Calculated properties

Q: What does HSE give for LuNiSi (I41md)?
A: The heat of formation is -0.8 eV atom⁻¹.

Q: What does r²SCAN give for CaFeRuSi2 (I-4m2) (remark: metallic, and in good metals electrons carry most of the heat)?
A: The Pugh ratio (K/G) is 1.78, the longitudinal sound velocity vL is 6.42 km/s, the shear wave velocity is 3.64 km/s, the mean sound velocity vm is 4.04 km/s, the TD is 475 K and the minimum lattice thermal conductivity κ_min is 1.2 W/m·K.

Q: What does r²SCAN give for Yb3Ni (Pnma)?
A: The mean atoms-in-molecules (AIM) charge on Yb is 0.71 e and the mean atoms-in-molecules (AIM) charge on Ni is -2.12 e.

Q: What does r²SCAN give for CaPt2Zn4 (P42/mnm)?
A: The avg. Bader vol. (Ca) is 13.3 Å³, the avg. Bader vol. (Pt) is 25.5 Å³ and the avg. Bader vol. (Zn) is 13.6 Å³.